Calculated properties

Within DFT-r2SCAN, Ca2Ag2Si (Immm) is found to have a ρλ product along the least favorable axis of 48.1 ×10⁻¹⁶ Ω m².
Within DFT-r2SCAN, Ni7Sn3 (C2/m) is found to have a ρλ product along the least favorable axis of 19.7 ×10⁻¹⁶ Ω m².
SrZnGaAl2 (Imm2) was studied in DFT-r2SCAN, where its ρλ product along the least favorable axis equals 38.2 ×10⁻¹⁶ Ω m².
LaNiPdSb2 (P4/nmm) was studied in DFT-r2SCAN, where its ρλ product along the least favorable axis equals 39.8 ×10⁻¹⁶ Ω m².